{"formula": "ZnAlAsS", "sg": "R3m", "xc": "PBEsol on HSE06 bands + SOC", "hole mobility at 300 K (in the basal plane) [cm²/(V s)]": 183.9, "hole mobility at 300 K (along c) [cm²/(V s)]": 33.00, "hole mobility at 300 K (in the strained plane, on average) [cm²/(V s)]": 183.9, "hole mobility at 300 K (normal to the strained plane) [cm²/(V s)]": 33.00}